r²SCAN run on Ta3FeRu2 in Cmmm finished: sizes of spin moments (with spin-orbit coupling, Fe) = 2.16 μB, net spin moment (with spin-orbit coupling) = 2.09 μB per formula unit
r²SCAN+rVV10 run on Al(001) bonded to PtCoO2(01−12) finished: spacing = 1.50 Å
HSE run on YCrF6 in Fm-3m finished: electronic permittivity = 2.03, refractive index = 1.43, birefringence = 0.000, reflectance below the gap = 0.031, electronic polarisability = 8.29 Å³ per formula unit
r²SCAN+SOC run on Ca3CrN4 in Pnma finished: undoped Seebeck coefficient with scattering by density of states (900 K) = -167 μV/K